DFT results

DFT-r2SCAN predicts that orthorhombic lanthanum nickel germanide (LaNiGe₃) in Fmm2, no. 42 has a cell volume V of 375.9 Å³, a number of formula units Z of 4 and a volume per atom of 18.80 Å³.
DFT-PBE predicts that orthorhombic barium cadmium oxide (BaCdO₂) in Pnma, no. 62 has a cell volume V of 278.9 Å³, a number of formula units Z of 4 and a volume per atom of 17.43 Å³.
DFT-r2SCAN predicts that tetragonal Ti₆C₂N in P4₂/mnm, no. 136 has a cell volume V (Z = 2) of 230.9 Å³.
r2SCAN+U gives tetragonal francium potassium manganese fluoride (Fr₂KMn₂F₇) in I4/mmm, no. 139 a cell volume V of 436.3 Å³ and a number of atoms in the cell of 24.
r2SCAN+D3(BJ) predicts that triclinic InSb₃S₂Te₄ in P1, no. 1 has a cell volume V (10 atoms) of 300.2 Å³.
DFT-HSE06 predicts that orthorhombic In₂Al₂NP₃ in Amm2, no. 38 has a cell volume V of 319.1 Å³ and a number of formula units Z of 2.
DFT-r2SCAN gives rhombohedral cerium europium erbium nitride (Ce₃EuErN₅) in R3m, no. 160 a cell volume V (hexagonal axes) of 476.4 Å³, a number of formula units Z of 3 and a volume per atom of 15.88 Å³.
vdW-DF2 predicts that Cd3MnS3Se in P4/mmm (remark: not the ground state) has a cell volume V of 181.0 Å³ and a number of formula units Z of 1.
DFT-r2SCAN gives NiBN in R3m a cell volume V (hexagonal axes) of 411.5 Å³ and a number of atoms in the cell of 54.
DFT-r2SCAN predicts that MgHg in Pm-3m has a cell volume V (2 atoms) of 41.08 Å³.
DFT-PBEsol predicts that tetragonal barium calcium tin oxide (BaCaSn₂O₆) in I-42m, no. 121 (remark: doubtful) has a cell volume V of 265.7 Å³ and a number of formula units Z of 2.
DFT-r2SCAN predicts that orthorhombic intermetallic Cd₂LuPt in Cmcm, no. 63 has a cell volume V of 338.2 Å³ and a number of atoms in the cell of 16.
DFT-r2SCAN gives orthorhombic MgZn₃S₂Se₂ in Fmm2, no. 42 a cell volume V of 699.9 Å³, a number of atoms in the cell of 32 and a volume per atom of 21.87 Å³.
r2SCAN+rVV10 predicts that cubic gadolinium arsenide (GdAs) in Fm-3m, no. 225 has a cell volume V (8 atoms) of 201.4 Å³ and a volume per atom of 25.18 Å³.
PET-OMat-S (machine-learned potential) predicts that orthorhombic scandium aluminum indium nitride (Sc₂AlInN₄) in Imma, no. 74 has a cell volume V of 359.1 Å³ and a number of atoms in the cell of 32.
r2SCAN+U predicts that trigonal CrCmTeO₆ in P-31c, no. 163 has a cell volume V of 232.4 Å³, a number of atoms in the cell of 18 and a volume per atom of 12.91 Å³.